Computed values

orthorhombic Ba8Hf3O24Ta4 in Cmmm by DFT (r2SCAN) => incompressibility 144 GPa
perovskite NdO3Sc by BEEF-vdW => incompressibility 154 GPa